{"formula": "Ca2Zr7O16", "sg": "R-3, #148", "case": "T = 300 K", "xc": "r2SCAN", "3rd-order/2nd-order force ratio in percent for thermal displacements with classical statistics": 13, "% of heat-carrying phonon scattering from 4ph processes": 5, "percentage of lattice thermal conductivity from wave-like tunnelling": 16}